Calculated properties

CuCrP2S6 (CCPS) (P21/c) by r2SCAN+rVV10 shifted to the HSE06 gap -> refractive index along c* at a wavelength of 589 nm 2.56, refractive index nb at 589 nm 3.13, refractive index at 589 nm for light polarized along a 3.15
C2HO2Br3 (C2/c) by r2SCAN+rVV10 shifted to the HSE06 gap -> refractive index nb at 589 nm 1.79, n at 589 nm along the indicatrix axis 5° from the crystallographic c axis 1.79, principal refractive index at 589 nm (axis close to the bc-plane normal) 1.91
La2Si2O7 (C2/m) by r2SCAN shifted to the HSE06 gap -> n at 589 nm along the indicatrix axis 6° from the crystallographic c axis 1.72, refractive index nb at 589 nm 1.78, principal refractive index at 589 nm (axis close to the bc-plane normal) 1.78; vs measured: La2Si2O7 (phase not stated): refractive index = 1.762 (at 589 nm, greatest principal value)
Rb2BaHg2Se4 (C2/m) by r2SCAN+rVV10 shifted to the HSE06 gap -> n at 589 nm along the indicatrix axis 29° from the crystallographic c axis 2.54, refractive index at 589 nm in a direction 50° from the a axis 2.85, refractive index nb at 589 nm 2.94
KCrO3(IO3) (P21/c) by r2SCAN+rVV10 shifted to the HSE06 gap -> principal refractive index at 589 nm (axis close to the bc-plane normal) 2.05, refractive index nb at 589 nm 2.06, n at 589 nm along the indicatrix axis 7° from the crystallographic c axis 2.17
ScVCo2Sb2 (Pmn21) by r2SCAN shifted to the HSE06 gap -> refractive index at 589 nm for light polarized along a 5.83, refractive index nb at 589 nm 6.04, refractive index along the c axis at 589 nm 5.65
Sc4N2S3 (C2/m) by r2SCAN shifted to the HSE06 gap -> n at 589 nm along the indicatrix axis 23° from the crystallographic c axis 2.69, refractive index at 589 nm in a direction 15° from the a axis 2.74, refractive index nb at 589 nm 2.76
C3H16F7N (P63) by r2SCAN+rVV10 shifted to the HSE06 gap -> n⊥c (λ = 589 nm) 1.40, refractive index along the c axis at 589 nm 1.36
Na3Sc2InO6 (C2/m) by r2SCAN shifted to the HSE06 gap -> refractive index along c* at a wavelength of 589 nm 1.82, refractive index nb at 589 nm 1.92, refractive index at 589 nm for light polarized along a 1.92
Rb2HgPb (Cmcm) by r2SCAN shifted to the HSE06 gap -> refractive index at 589 nm for light polarized along a 1.85, refractive index nb at 589 nm 3.26, refractive index along the c axis at 589 nm 3.36
MgCdMnF6 (P-31c) by r2SCAN+U shifted to the HSE06 gap -> n⊥c (λ = 589 nm) 1.51, refractive index along the c axis at 589 nm 1.48
C13H14Cl2N2Zn (P21/m) by r2SCAN+rVV10 shifted to the HSE06 gap -> refractive index at 589 nm in a direction 35° from the a axis 1.67, refractive index nb at 589 nm 1.80, n at 589 nm along the indicatrix axis 39° from the crystallographic c axis 1.86
La4FeSb2S10 (Pbcm) by r2SCAN shifted to the HSE06 gap -> refractive index at 589 nm for light polarized along a 2.88, refractive index nb at 589 nm 2.84, refractive index along the c axis at 589 nm 3.32
CuC8H16S4Br (I4) by r2SCAN+rVV10 shifted to the HSE06 gap -> n⊥c (λ = 589 nm) 1.88, refractive index along the c axis at 589 nm 1.86
SrIn2N2 (P63/mmc) by r2SCAN shifted to the HSE06 gap -> n⊥c (λ = 589 nm) 3.00, refractive index along the c axis at 589 nm 3.04
K3Bi2(AsO4)3 (C2/c) by r2SCAN shifted to the HSE06 gap with spin–orbit coupling -> n at 589 nm along the indicatrix axis 36° from the crystallographic c axis 1.91, refractive index nb at 589 nm 1.93, refractive index at 589 nm in a direction 11° from the a axis 1.93
TeCl (C2/m) by r2SCAN+rVV10 shifted to the HSE06 gap -> n at 589 nm along the indicatrix axis 61° from the crystallographic c axis 3.17, refractive index at 589 nm in a direction 20° from the a axis 3.94, refractive index nb at 589 nm 4.07
Nd3IrO7 (Pm) by r2SCAN shifted to the HSE06 gap -> refractive index nb at 589 nm 2.49, n at 589 nm along the indicatrix axis 5° from the crystallographic c axis 2.40, principal refractive index at 589 nm (axis close to the bc-plane normal) 2.61
C13H9BrF5N (Pc) by r2SCAN+rVV10 shifted to the HSE06 gap -> refractive index nb at 589 nm 1.65, n at 589 nm along the indicatrix axis 25° from the crystallographic c axis 1.68, refractive index at 589 nm in a direction 35° from the a axis 1.83
C4H5N3I2 (P-1) by r2SCAN+rVV10 shifted to the HSE06 gap -> RI at 589 nm (close to the ab-plane normal) 1.66, refractive index at 589 nm for light polarized at 53° to b 1.95, refractive index at 589 nm in a direction 31° from the a axis 2.02
NaTi2Cl6 (C2/m) by r2SCAN+U shifted to the HSE06 gap -> refractive index nb at 589 nm 1.16, n at 589 nm along the indicatrix axis 15° from the crystallographic c axis 1.84, refractive index at 589 nm in a direction 15° from the a axis 1.87
BaAg2SnSe2S2 (C2) by r2SCAN+rVV10 shifted to the HSE06 gap -> principal refractive index at 589 nm (axis close to the bc-plane normal) 2.64, n at 589 nm along the indicatrix axis 5° from the crystallographic c axis 2.88, refractive index nb at 589 nm 2.92
KMgNiCl6 (C2) by r2SCAN+U+rVV10 shifted to the HSE06 gap -> refractive index nb at 589 nm 1.02, refractive index at 589 nm in a direction 39° from the a axis 1.25, n at 589 nm along the indicatrix axis 36° from the crystallographic c axis 1.68
NaPaP2 (R-3m) by r2SCAN shifted to the HSE06 gap -> n⊥c (λ = 589 nm) 4.95, refractive index along the c axis at 589 nm 3.88
LiTlPb2Br6 (R3) by r2SCAN shifted to the HSE06 gap with spin–orbit coupling -> n⊥c (λ = 589 nm) 2.38, refractive index along the c axis at 589 nm 2.36
Bi3Mn2O7 (P21) by r2SCAN+U shifted to the HSE06 gap -> RI at 589 nm (close to the ab-plane normal) 2.39, refractive index at 589 nm in a direction 10° from the a axis 2.57, refractive index nb at 589 nm 2.57
Gd2(CN2)NI (Cmmm) by r2SCAN shifted to the HSE06 gap -> refractive index at 589 nm for light polarized along a 2.39, refractive index nb at 589 nm 2.53, refractive index along the c axis at 589 nm 2.37
CdSeO4 (cadmium selenate) (Pmn21) by r2SCAN shifted to the HSE06 gap -> refractive index at 589 nm for light polarized along a 1.82, refractive index nb at 589 nm 1.85, refractive index along the c axis at 589 nm 1.86
Na3Dy2AcTe6 (C2/m) by r2SCAN+rVV10 shifted to the HSE06 gap -> refractive index along c* at a wavelength of 589 nm 2.70, refractive index nb at 589 nm 2.93, refractive index at 589 nm for light polarized along a 2.94
SrGa2Te4 (I4/m) by r2SCAN+rVV10 shifted to the HSE06 gap -> n⊥c (λ = 589 nm) 3.26, refractive index along the c axis at 589 nm 3.67
LiBi(CO3)2 (R-3) by r2SCAN shifted to the HSE06 gap -> n⊥c (λ = 589 nm) 2.04, refractive index along the c axis at 589 nm 1.78
Rb2As2P (Fmmm) by r2SCAN+rVV10 shifted to the HSE06 gap -> refractive index at 589 nm for light polarized along a 2.59, refractive index nb at 589 nm 2.02, refractive index along the c axis at 589 nm 2.61